First-principles data

Task: estimate the r2SCAN+rVV10 result for Nb₄Te₁₇I₄ (C2/c, no. 15).
Answer: cell volume V (Z = 4) 3459 Å³

Task: estimate the PBE+D3(BJ) result for Sb₂S₃ (C2/m, no. 12).
Answer: volume of the unit cell (Z = 4) 476.6 Å³

Task: estimate the r2SCAN+SOC result for YZrBi (I4/mmm, no. 139).
Answer: unit cell volume 317.8 Å³ and number of formula units Z 4

Q: What does SevenNet-0 (machine-learned potential) give for ScLuAl2O6 (P21/c)?
A: The volume of the unit cell (Z = 2) is 225.2 Å³.

Task: estimate the DFT (PBEsol) result for HgZn₄Te₄S (I-4, no. 82).
Answer: cell volume 539.4 Å³, number of atoms in the cell 20 and volume per atom 26.97 Å³

Task: estimate the r2SCAN+rVV10 result for HfOCl₂ (Immm, no. 71).
Answer: unit-cell volume 172.2 Å³ and number of formula units Z 2

Q: What does DFT (PBE) give for B2 PdCu (Pm-3m, no. 221)?
A: The volume of the conventional unit cell is 27.40 Å³ and the number of atoms in the cell is 2.

Q: What does PET-OMAD-S (machine-learned potential) give for Mo₃Ge (P4/mmm, no. 123)?
A: The volume of the unit cell (4 atoms) is 59.80 Å³.

Q: What does DFT (PBE) give for Au₃Al (Pm-3m, no. 221)?
A: The unit-cell volume is 68.93 Å³ and the number of atoms in the cell is 4.

Task: estimate the r2SCAN+rVV10 result for KPd₂In₃ (P6/mmm, no. 191).
Answer: volume of the unit cell (6 atoms) 147.1 Å³

Q: What does HSE06 hybrid DFT give for MgSiO3 post-perovskite (Cmcm)?
A: The cell volume V is 161.6 Å³ and the number of atoms in the cell is 20.

Q: What does r2SCAN+D4 give for (C₁₆H₁₇ONSe)(C₁₆H₁₇O₂N) (P1, no. 1)?
A: The cell volume (72 atoms) is 644.4 Å³.

Q: What does r2SCAN+D3(BJ)-ATM give for Mg₂Y₃In (P-3m1, no. 164)?
A: The cell volume V is 159.9 Å³ and the number of atoms in the cell is 6.

Q: What does PET-OMat-S (machine-learned potential) give for rhombohedral BaTiO3 (R3m)?
A: The unit-cell volume (hexagonal axes, 15 atoms) is 203.5 Å³ and the volume per atom is 13.56 Å³.

Task: estimate the DFT (PBEsol) result for ordered PbSe₀.₅Te₀.₅ (R-3m, no. 166).
Answer: unit cell volume (hexagonal axes) 367.8 Å³ and number of atoms in the cell 12

Task: estimate the PET-OMat-S (machine-learned potential) result for ZrTiSi₂ (Pmc2₁, no. 26).
Answer: unit cell volume 131.6 Å³ and number of formula units Z 2

Task: estimate the DFT (PBE) result for TaNb₃CN₃ (Pmm2, no. 25).
Answer: unit cell volume 88.35 Å³ and number of atoms in the cell 8

Q: What does r2SCAN meta-GGA give for Hf₅In (P-62m, no. 189)?
A: The volume of the conventional unit cell is 132.3 Å³ and the number of formula units Z is 1.

Q: What does GFN1-xTB (tight binding) give for PbSi5N8 (Pm)?
A: The unit cell volume is 172.8 Å³ and the number of formula units Z is 1.

Q: What does HSE06+D3 give for GeSb2Te4 (R-3m)?
A: The unit cell volume (hexagonal axes, 21 atoms) is 607.3 Å³.

Q: What does DFT (PBE) give for LaYAl₂O₆ (P-3m1, no. 164)?
A: The unit cell volume is 129.0 Å³ and the number of atoms in the cell is 10.

Q: What does r2SCAN meta-GGA give for Al₄GaN₄As (I-4m2, no. 119)?
A: The unit-cell volume is 249.7 Å³ and the number of atoms in the cell is 20.

Q: What does PET-OMat-S (machine-learned potential) give for InAl3As2P2 (Pmm2)?
A: The cell volume V (8 atoms) is 187.4 Å³.

Q: What does rev-vdW-DF2 give for Si2Se3 (P-31m)?
A: The volume of the conventional unit cell is 224.5 Å³, the number of formula units Z is 2 and the volume per atom is 22.45 Å³.